- Cu2HgF8 in P4/mcc: r²SCAN electrons per atom (filled shells, Cu 3d) 8.8, band centre from the valence band top (filled shells, Cu 3d) -2.21 eV, electrons per atom (filled shells, Hg 5d) 9.9, band centre from the valence band top (filled shells, Hg 5d) -3.34 eV, electrons per atom (filled shells, F 2p) 5.6, band centre from the valence band top (filled shells, F 2p) -2.39 eV
- Br4GaLa in C2/m: r2SCAN+rVV10 mean Bader basin volume (La) 22.0 Å³, mean Bader basin volume (Ga) 24.6 Å³, mean Bader basin volume (Br) 40.0 Å³
- Al20FeU2 in I-42m: r²SCAN states at Fermi level with spin-orbit coupling 0.49 per eV per atom
- Ba3Mo2O9 in R-3c, at 300 K: r²SCAN lattice thermal conductivity 1.2 W/(m K), isotopically pure lattice thermal conductivity 1.2 W/(m K), lattice thermal conductivity in 100 nm grains 1.1 W/(m K), lattice thermal diffusivity 0.54 mm²/s, isochoric heat capacity 2.23 MJ/(m³ K), heat capacity weighted anharmonic linewidth percent of frequency 6.6
- amorphous Zr33.33O66.67, Au on the Zr site: HSE (remark: this method failed its lab check; a learned potential made the glass) standard deviation over sites of the transition level above valence band (0/-1) 0.30 eV, standard deviation over sites of the transition level above valence band (-1/-2) 0.20 eV, standard deviation over sites of the transition level above valence band (-2/-3) 0.43 eV, standard deviation over sites of the transition level above valence band (-1/-3) 0.31 eV
- BeCr2O4 in Pnma: r2SCAN+U electrons per atom (filled shells, Cr 3d) 4.1, band centre from the valence band top (filled shells, Cr 3d) -2.03 eV, electrons per atom (filled shells, O 2p) 5.0, band centre from the valence band top (filled shells, O 2p) -3.63 eV
- MgPdTe in C2: r²SCAN volume 21.3 Å³/atom
- Au4BiGe in F-43m: r²SCAN mean Bader charge (Au) -0.23 e, mean Bader charge (Ge) 0.31 e, mean Bader charge (Bi) 0.63 e
- F5LaV in C2/c: r2SCAN+U energy above hull 103 meV/atom, density 4.01 g/cm³
- AlNaTe3 in Pnma, temperature: 300: r2SCAN+rVV10 lattice thermal conductivity in its best direction at 300 K by the Boltzmann equation in r2SCAN 1.59 W/(m K), mean lattice thermal conductivity with one isotope of each element at 300 K by the Boltzmann equation in r2SCAN 1.18 W/(m K), share of the heat-carrying phonons' scattering that is by four-phonon collisions at 300 K by the Boltzmann equation in r2SCAN 20.0 %, free path beyond which half of the heat is carried at 300 K by the Boltzmann equation in r2SCAN 18.6 nm, lattice thermal conductivity along a at 300 K by the Boltzmann equation in r2SCAN 1.22 W/(m K), lattice thermal conductivity along b at 300 K by the Boltzmann equation in r2SCAN 1.59 W/(m K)
- high-pressure clinoenstatite (MgO3Si) in C2/c: optPBE-vdW lowest optical phonon at the zone centre (negative if imaginary) 164.8 cm⁻¹
- Cl5InU in C2/c: r2SCAN+U electrons per atom (filled shells, In 5s) 1.9, band centre from the valence band top (filled shells, In 5s) -1.72 eV, electrons per atom (filled shells, In 5p) 0.6, electrons per atom (filled shells, U 6d) 2.1, electrons per atom (filled shells, U 5f) 2.8, band centre from the valence band top (filled shells, U 5f) -0.79 eV
- GaNi5Pt2Si2 in P4/mbm: r²SCAN calculated band gap with spin-orbit coupling 0.00 eV
- Br8CaCeNa2 in P2/m: r2SCAN+rVV10 shifted to the HSE06 gap calculated onset above band gap 0.15 eV, onset of direct absorption at 10 per μm 2.18 eV, direct absorption at 589 nm 3.4 per μm, efficiency of an ideal solar cell 0.5 μm thick by direct absorption 22.1 %
- ordered Ba0.5Ca0.5B6 in Fm-3m: r²SCAN permittivity at 633 nm (ε1) 12, permittivity at 633 nm (ε2) 0.36
- H4Rb6S in Cmcm: HSE calculated band gap 3.41 eV
- C5H13NO in P2_12_12_1: r2SCAN+rVV10 field gradient Vzz (O) 15.7 ×10²¹ V/m², field gradient's asymmetry (O) 0.92, quadrupole coupling size (O) 9.69 MHz, highest NQR line (O) 2.60 MHz, field gradient Vzz (N) -7.67 ×10²¹ V/m², field gradient's asymmetry (N) 0.35
- VWZr (0 1 1) surface in Imma: the study of adsorption in HSE06 (starting from r2SCAN's structures) adsorption energy of H by HSE06 -0.81 eV
- Ag2Ga3LiO6 in C2/m: r2SCAN+D4 volume 11.5 Å³/atom
- LiMgRhO4 in Imma: r²SCAN mean Bader basin volume (Li) 3.3 Å³, mean Bader basin volume (Mg) 4.5 Å³, mean Bader basin volume (Rh) 10.3 Å³, mean Bader basin volume (O) 14.3 Å³
- alpha-Li7N4V, holes: r2SCAN+SOC highest power factor over relaxation time (300 K) 5.1 ×10¹⁰ W/(m K² s), highest power factor over relaxation time (600 K) 14 ×10¹⁰ W/(m K² s), highest power factor over relaxation time (900 K) 27 ×10¹⁰ W/(m K² s)
- Au3Cu2Ge in P4/mmm, Pb substituting for Ge, 1 in 4: r²SCAN lattice constant a 3.139 Å, lattice constant c 9.861 Å, mean distance from the doped site to its 14 nearest neighbours 3.112 Å, change in volume per atom 3.080 %
- Ti3MnIr2 in P4/mmm: r²SCAN permittivity at 633 nm (ε1) 12, permittivity at 633 nm (ε2) 33
- La7Sr in Immm: r²SCAN energy above hull 34 meV/atom, cohesive energy 3.63 eV/atom, density 5.40 g/cm³
- NdPt5 (10-11) surface in P6/mmm, terminated by half a plane of Pt, with Pt and NdPt2 beneath: r²SCAN outer atoms move out from slab middle (Pt) -0.12 Å
- FeLa2O6Zn in C2/m: r²SCAN density 6.83 g/cm³, energy above competing phases -18 meV/atom, cohesive energy 5.79 eV/atom
- BiIMgO6 in P312: r²SCAN hole mass (in the ab plane) 0.83 m_e, hole mass (along c) 0.56 m_e
- Bi2Cs2NaSc in Ibam: r2SCAN+rVV10 energy above hull 0.0 meV/atom, cohesive energy 2.73 eV/atom, density 5.15 g/cm³, formation energy with spin-orbit coupling -0.719 eV/atom
- B3Be2KO7 in C2/c: HSE electronic permittivity 2.40, refractive index 1.55, birefringence 0.099, reflectance below the gap 0.047, electronic polarisability 10.5 Å³ per formula unit
- La7Pt2Zn in P4/mbm: r²SCAN electrons per atom (filled shells, Zn 3d) 9.9, band centre from the Fermi level (filled shells, Zn 3d) -7.10 eV
- R-3m NaYS2(10-14) on Fm-3m CaF2(110), fit 2: r2SCAN+rVV10 work of separation 0.937 J/m², shortest distance across 2.31 Å, interface dipole 1.28 eV
- AlGe2Sc3 in Immm: r²SCAN unscreened plasma energy of free electrons 3.17 eV, least unscreened plasma energy over polarisations 2.11 eV, lowest plasmon 15.74 eV, sunlight absorbed by an opaque piece 52 %, daylight through a 10 nm film 33 %, width of hyperbolic range 0.00 eV